Calculated properties

| formula | symmetry | functional | result | measured |
|---|---|---|---|---|
| Ca2RhCu3 | R-3m | r2SCAN | E_hull 0.0 meV per atom; E_coh per atom 3.81 eV per atom; DOS at the Fermi level 0.32 per eV per atom; band-structure Sommerfeld coefficient γ_band 4.44 mJ/(mol K²); ρ 6.15 g/cm3 | - |
| BaCa3Pd8 | P3m1 | r2SCAN | E_hull 54 meV per atom; E_coh per atom 4.07 eV per atom; DOS at the Fermi level 0.26 per eV per atom; band-structure Sommerfeld coefficient γ_band 7.4 mJ/(mol K²); ρ 7.84 g/cm3 | - |
| Li4CeP2 | R-3m | r2SCAN | E_hull 18 meV per atom; E_coh per atom 3.39 eV per atom; DOS at the Fermi level 0.29 per eV per atom; band-structure Sommerfeld coefficient γ_band 4.76 mJ/(mol K²); ρ 3.26 g/cm3 | - |
| EuMgZnN2 | P3m1 | r2SCAN | E_hull 75 meV per atom; E_coh per atom 3.71 eV per atom; DOS at the Fermi level 0.24 per eV per atom; band-structure Sommerfeld coefficient γ_band 2.80 mJ/(mol K²); ρ 6.67 g/cm3 | - |
| CaCuIn | Pnma | r2SCAN | E_hull 30 meV per atom; E_coh per atom 3.16 eV per atom; DOS at the Fermi level 0.37 per eV per atom; band-structure Sommerfeld coefficient γ_band 2.58 mJ/(mol K²); ρ 5.48 g/cm3 | - |
| LaAgAu2Al2 | P-3m1 | r2SCAN | E_hull 68 meV per atom; E_coh per atom 4.10 eV per atom; DOS at the Fermi level 0.46 per eV per atom; band-structure Sommerfeld coefficient γ_band 6.54 mJ/(mol K²); ρ 9.36 g/cm3; formation energy per atom including spin-orbit coupling -0.647 eV per atom | - |
| LaMg2 | P6/mmm | r2SCAN | E_hull 32 meV per atom; E_coh per atom 2.57 eV per atom; DOS at the Fermi level 0.80 per eV per atom; band-structure Sommerfeld coefficient γ_band 5.67 mJ/(mol K²); ρ 3.65 g/cm3 | LaMg2 (Fd-3m): Sommerfeld coefficient = 12.69 mJ/(mol K²), density = 3.677 g/cm³ |
| MgTa5C6 | C2/m | r2SCAN | E_hull 0.0 meV per atom; E_coh per atom 7.84 eV per atom; DOS at the Fermi level 0.22 per eV per atom; band-structure Sommerfeld coefficient γ_band 6.4 mJ/(mol K²); ρ 12.5 g/cm3; formation energy per atom including spin-orbit coupling -0.572 eV per atom | - |